First-principles data

Calculations on ordered Au7Sb0.5As0.5 (Amm2) with DFT (r2SCAN) yield a formation energy of 0.09 eV/atom. Calculations on Rb2BeH4 (Pnma) with DFT (r2SCAN) yield a formation energy of -0.37 eV/atom.